With HSE06, we obtain for the As–C complex (As_Ge–C_Ge) in Ge a net spin moment (charge +1) of 0 μB, a net spin moment (charge 0) of 1 μB and a net spin moment (charge -1) of 0 μB.

Calculations on an In-site vacancy in ZnGaInO4 in P2/m, #10 (an ordered alloy) with HSE06 (remark: the host may rearrange around v_In(0)) yield a net spin moment (charge 0) of 1 μB.

Calculations on Ge on La's site next to interstitial O in hexagonal La2O3 in P-3m1 with HSE06 yield a net spin moment (charge +3) of 0 μB, a net spin moment (charge +2) of 1 μB, a net spin moment (charge +1) of 0 μB and a net spin moment (charge -1) of 0 μB.

With HSE06, we obtain for the P–vacancy complex (P_Si–V_Ge) in zinc-blende Si0.5Ge0.5 in F-43m, #216 (an ordered alloy) (remark: P_Si–v_Ge(0) can rearrange into a lower defect) a net spin moment (charge 0) of 1 μB.